Computed values

[GGA-PBEsol] CdHgZn3S5 in R3m: unit cell volume (hexagonal axes) = 643.0 Å³, number of atoms in the cell = 30